We ran r2SCAN+rVV10 on Sc2K3SbTe6 in C2/m and found that its nearest neighbours (Sc–Te) is 2.96 Å, its nearest neighbours (Sb–Te) is 3.05 Å and its nearest neighbours (K–Te) is 3.43 Å.

When N on Te's site in Sc2GeTe4 in C2/m (site 4i at 0.12 0 0.46, in the growth that favours it most) is calculated with r2SCAN+rVV10 with HSE06 band edges, the formation energy with Fermi level in mid gap is 0.94 eV.

We ran r2SCAN meta-GGA on Cu2AgAu intermetallic in Fm-3m and found that its states at Fermi level with spin-orbit coupling is 0.28 per eV per atom.

We ran r2SCAN meta-GGA on Be3Se2S in Cmc21 (temperature: 300) and found that its lattice thermal conductivity in its best direction at 300 K by the Boltzmann equation in r2SCAN is 46.44 W/(m K), its mean lattice thermal conductivity with one isotope of each element at 300 K by the Boltzmann equation in r2SCAN is 54.61 W/(m K), its share of the heat-carrying phonons' scattering that is by four-phonon collisions at 300 K by the Boltzmann equation in r2SCAN is 3.4 %, its free path beyond which half of the heat is carried at 300 K by the Boltzmann equation in r2SCAN is 275.0 nm, its lattice thermal conductivity along a at 300 K by the Boltzmann equation in r2SCAN is 42.31 W/(m K) and its lattice thermal conductivity along b at 300 K by the Boltzmann equation in r2SCAN is 44.12 W/(m K).